{"compound": "Na2PdP2O7", "space_group": "C2/c", "method": "r2SCAN shifted to the HSE06 gap", "refractive index at 589 nm (along c)": 1.67, "refractive index at 589 nm (perpendicular to the bc plane)": 1.72, "refractive index at 589 nm (along b)": 1.72}
{"compound": "cobaltarthurite (CoFe₂(AsO₄)₂(OH)₂·4H₂O)", "method": "r2SCAN+U", "other spins edge below the valence band top [eV]": 0.28, "other spins edge above the conduction band bottom [eV]": 0.01}